Simulation summary

formula  space group  measured  theory  result
CuAl2O4  Cm  CuAl2O4 (spinel, Fd-3m): density = 4.6 g/cm³ (X-ray density)  r²SCAN  energy above hull (E_hull) 71 meV/atom; cohesive energy (E_coh) 5.72 eV per atom; density of states at the Fermi level 0.16 per eV per atom; unrenormalized Sommerfeld coefficient γ0 2.66 mJ/(mol K²); mass density 4.59 g/cm³
Rh2Rb3Br9  P63/mmc  -  r2SCAN+rVV10  50 K vibrational entropy 132 J/(mol K); 100 K vibrational entropy 291 J/(mol K); 200 K vibrational entropy 501 J/(mol K); 298 K vibrational entropy 634 J/(mol K); 600 K vibrational entropy 874 J/(mol K); 1000 K vibrational entropy 1051 J/(mol K)
ReB2-type MnB2  P63/mmc  MnB2 (P6/mmm): Sommerfeld coefficient = 2.799 mJ/(mol K²); MnB2 (hexagonal, P6/mmm): density = 5.3 g/cm³ (298 K)  r²SCAN  energy above hull (E_hull) 107 meV/atom; cohesive energy (E_coh) 5.44 eV per atom; density of states at the Fermi level 0.23 per eV per atom; unrenormalized Sommerfeld coefficient γ0 1.65 mJ/(mol K²); mass density 5.53 g/cm³
CoSnNb2O8  C2/m  -  a learned potential, harmonic, on a structure that the potential relaxed and DFT didn't  upper edge divided by lower edge of the lowest-frequency gap in the phonon spectrum computed with a machine-learning force field (1 without a gap) 1; EZP (ML potential) 70.4 meV/atom; S_vib (298 K, MLIP) 215 J/(mol K)
Fe6GaAl  Cmmm  -  r2SCAN, harmonic  r²SCAN-calculated S_vib at 298 K 209.6 J/(mol K); highest Γ-point phonon frequency without LO-TO splitting (r2SCAN) 365 1/cm; largest-magnitude imaginary frequency in the r2SCAN phonon spectrum (shown as negative, 0 if none) 0 1/cm; r2SCAN frequency of the lowest optical mode at Γ (negative values denote imaginary frequencies) 53 1/cm; r2SCAN phonon frequency averaged over all modes 221 1/cm; ZPVE (r²SCAN) 41.1 meV/atom
Hg2Rh  P4/mmm  -  r²SCAN  50 K vibrational entropy 27.6 J/(mol K); 100 K vibrational entropy 62.4 J/(mol K); 200 K vibrational entropy 108.3 J/(mol K); 298 K vibrational entropy 137.1 J/(mol K); 600 K vibrational entropy 188.7 J/(mol K); 1000 K vibrational entropy 226.8 J/(mol K)
InNi2La  Pmma  -  r²SCAN  energy above hull (E_hull) 4 meV/atom; cohesive energy (E_coh) 4.33 eV per atom; density of states at the Fermi level 0.51 per eV per atom; unrenormalized Sommerfeld coefficient γ0 4.84 mJ/(mol K²); mass density 7.97 g/cm³
ZnH2C4O4  C2/c  -  r²SCAN  50 K vibrational entropy 18 J/(mol K); 100 K vibrational entropy 53 J/(mol K); 200 K vibrational entropy 113 J/(mol K); 298 K vibrational entropy 162 J/(mol K); 600 K vibrational entropy 279 J/(mol K); 1000 K vibrational entropy 390 J/(mol K)
YNi6Si6  P-4b2  -  r²SCAN  energy above hull (E_hull) 0.0 meV/atom; cohesive energy (E_coh) 5.28 eV per atom; density of states at the Fermi level 0.27 per eV per atom; unrenormalized Sommerfeld coefficient γ0 8.2 mJ/(mol K²); mass density 6.20 g/cm³
AuPtNi14  Amm2  -  r²SCAN  energy above hull (E_hull) 79 meV/atom; cohesive energy (E_coh) 4.58 eV per atom; density of states at the Fermi level 0.87 per eV per atom; unrenormalized Sommerfeld coefficient γ0 33.0 mJ/(mol K²); mass density 10.98 g/cm³; DFT+SOC formation energy 0.051 eV per atom
ThCeSe2  I41/amd  -  r2SCAN+rVV10  energy above hull (E_hull) 12 meV/atom; cohesive energy (E_coh) 5.95 eV per atom; density of states at the Fermi level 0.77 per eV per atom; unrenormalized Sommerfeld coefficient γ0 7.24 mJ/(mol K²); mass density 8.36 g/cm³; DFT+SOC formation energy -1.920 eV per atom
SnCuF6  P-1  -  r²SCAN  50 K vibrational entropy 17.6 J/(mol K); 100 K vibrational entropy 58.4 J/(mol K); 200 K vibrational entropy 137.6 J/(mol K); 298 K vibrational entropy 199.2 J/(mol K); 600 K vibrational entropy 325.6 J/(mol K); 1000 K vibrational entropy 424.0 J/(mol K)